1. NbAl3 in P63/mmc: GGA-PBEsol calculated energy band gap 0.00 eV [expt.: NbAl3 (tI8 (Al3Ti type), I4/mmm): band gap = 0 eV (a metal, no gap)]
2. monoclinic CrNiTe4 in P2/m, monoclinic: r2SCAN+rVV10 n(Ni 3d) per atom summed over filled states 8.8, occupied Ni 3d band center relative to the Fermi level -2.38 eV, n(Cr 3d) per atom summed over filled states 4.9, occupied Cr 3d band center relative to the Fermi level -2.05 eV, n(Te 5s) per atom summed over filled states 1.9, occupied Te 5s band center relative to the Fermi level -11.33 eV
3. Sr2FeCrO6 in P1: r2SCAN+U total magnetic moment per atom 0.00 μ_B/atom
4. tetragonal Ga2AgLiSe4 in I-42m, tetragonal: BEEF-vdW (remark: doubtful: the result may have an error that comes from the set-up or the analysis; without LO-TO splitting) top zone-centre optical mode 333 1/cm
5. NH4AuWSe4 in I-4: r2SCAN+rVV10 shifted to the HSE06 gap ordinary refractive index at 589 nm 4.41, refractive index n in the crystallographic c direction at λ = 589 nm 4.29
6. orthorhombic Sn3Ga3Y2 in Pmmm, orthorhombic: r²SCAN (remark: metallic, and in good metals electrons carry most of the heat) B/G ratio 2.44, longitudinal wave velocity 3.90 km/s, shear-wave speed cs 2.01 km/s, average sound speed v_avg 2.25 km/s, Debye temperature (ΘD) 237 K, κL,min 0.55 W m⁻¹ K⁻¹
7. monoclinic YP5O14 in C2/c, monoclinic, V_Y center, 4e (0, 0.47, 0.25): HSE06 (remark: further charges may be stable) ε(+2/+1) − Ev 0.75 eV, Ec − ε(+2/+1) 6.75 eV, ε(+1/0) − Ev 1.37 eV, Ec − ε(+1/0) 6.12 eV, ε(0/-2) − Ev 2.40 eV, Ec − ε(0/-2) 5.09 eV
8. cubic CoY3Ca in Pm-3m, cubic: r²SCAN reflectance (λ = 450 nm) 54 %, reflectance (λ = 550 nm) 51 %, reflectance (λ = 633 nm) 56 %, reflectance (λ = 650 nm) 56 %
9. rhombohedral BiLaO3 in R3c, rhombohedral: r²SCAN percent a-axis strain at 1% volumetric strain 0.15, percent expansion of the c axis for 1% volume expansion 0.70
10. BiScIn2O6 in R3: r²SCAN distance to the convex hull 78 meV atom⁻¹, energy of cohesion 4.95 eV per atom, ρ_calc 7.23 g/cm³, spin-orbit-corrected formation energy per atom -2.082 eV per atom
11. tetragonal PaP2 in P4/nmm, tetragonal: r²SCAN average interband dielectric loss factor ε″ over the 800–2500 nm band 17
12. rhombohedral Ni3VZrSc in R3m, rhombohedral: r²SCAN calculated energy band gap 0.00 eV
13. Ba0.5Sr0.5Hf0.75Ti0.25O3/Ba0.5Pb0.5SnO3 on Ba0.5Pb0.5SnO3(001): a dielectric-dependent hybrid + SOC (remark: this method failed a lab check: barrier for electrons) Ec(Ba0.5Pb0.5SnO3) - Ec(Ba0.5Sr0.5Hf0.75Ti0.25O3) -1.415 eV
14. Sr6In5 in Immm: r²SCAN nearest-neighbour bond length d(Sr–In) 3.47 Å
15. Al1.25V0.75O3 in C2/c, monoclinic, randomly substituted solid solution: r2SCAN+U average nearest-neighbor distance d(V–O) 2.01 Å, average nearest-neighbor distance d(Al–O) 1.93 Å
16. cubic AlZnAu in F-43m, cubic: r²SCAN average partial charge on gold by Bader partitioning -2.19 e, average partial charge on zinc by Bader partitioning 0.41 e, average partial charge on aluminum by Bader partitioning 1.78 e